Computed values

compound	symmetry	case	method	remark	result
SbTeAt	C2/m	-	hybrid DFT (HSE06)	-	calculated band gap Eg 1.05 eV
Pt7Cu/ZnS(001) stack	-	-	DFT (r2SCAN)	-	interfacial energy σ 0.94 J/m²
vanadyl molybdate	P4/n	-	DFT (r2SCAN)	-	cohesive energy 5.82 eV per atom
MgW2Rh9	P4/mmm	-	DFT (r2SCAN)	-	N(EF) 0.63 per eV per atom
LaYRu4	R3m	-	DFT (r2SCAN)	-	Fermi-level DOS projected onto La 5d orbitals (per eV per La atom) 0.25; Fermi-level DOS projected onto La 4f orbitals (per eV per La atom) 0.083; Fermi-level DOS projected onto Y 4d orbitals (per eV per Y atom) 0.24; Fermi-level DOS projected onto Ru 4d orbitals (per eV per Ru atom) 1.30
cubic antiperovskite Ca3AuN	-	+1.2% uniaxial strain along [001]	optB88-vdW	without LO-TO splitting	highest optical phonon frequency at Γ 345 1/cm
Cu2ZnBr4	I-42m	-	DFT (PBEsol)	doubtful	static dielectric constant ε0 6.8
indium(I) oxide	Pn-3m	-	DFT (r2SCAN)	-	magnetization M 0.00 μB/atom
Rh3Pt8Cu2	P-1	-	DFT (r2SCAN)	-	average atomic basin volume of rhodium from Bader analysis 13.7 Å^3; average atomic basin volume of platinum from Bader analysis 15.7 Å^3; average atomic basin volume of copper from Bader analysis 10.2 Å^3
PbSe(110)/TlBiS2(10-14)	-	-	r²SCAN+rVV10 with HSE06 band edges	-	valence band offset Ev(PbSe) − Ev(TlBiS2) 0.07 eV
La5PtCu2	I4/mcm	-	DFT (r2SCAN)	-	calculated band gap Eg 0.00 eV
Sr2AuP	Fm-3m	-	rMS-RPBEl	-	directionally averaged hole effective mass (harmonic mean) 0.186 m_0
Gd11Y5O24	C2	-	DFT (r2SCAN)	-	energy above hull (E_hull) 0.0 meV/atom; atomization energy per atom 7.09 eV per atom; crystallographic density Dx 6.86 g/cm³
Ca2LaCu2	P4/mbm	-	DFT (r2SCAN)	-	stiffness matrix element C11 62.3 GPa; stiffness matrix element C12 31.1 GPa; stiffness matrix element C13 27.2 GPa; stiffness matrix element C33 51.1 GPa; stiffness matrix element C44 21.4 GPa; stiffness matrix element C66 18.8 GPa
La4SeS3O4	Cm	-	PBEsol+D3	-	calculated band gap Eg 1.09 eV
Sc3Pt2AuIn3	P-62m	-	DFT (r2SCAN)	-	plasma frequency 3.72 eV; r.m.s. Fermi speed 5.17 ×10⁵ m/s; electrical resistivity times electron MFP 20.1 ×10⁻¹⁶ Ω m²; lowest Drude plasma frequency 2.30 eV; maximum Drude plasma frequency 5.57 eV; product of resistivity and electron mean free path along the most favourable axis 10.1 ×10⁻¹⁶ Ω m²